Computed values

r²SCAN run on W–Zr metallic glass (68 at.% W and 32 at.% Zr) (remark: a learned potential made the glass) finished: Kubo-Greenwood resistivity at 300 K = 155 μΩ cm
r²SCAN run on a-Ta–Si–N (36 at.% Ta, 14 at.% Si and 50 at.% N) (remark: a learned potential made the glass) finished: Kubo-Greenwood resistivity at 300 K = 680 μΩ cm
r²SCAN run on W–Nb metallic glass (64 at.% W and 36 at.% Nb) (remark: a learned potential made the glass; some cells are partly ordered) finished: Kubo-Greenwood resistivity at 300 K = 121 μΩ cm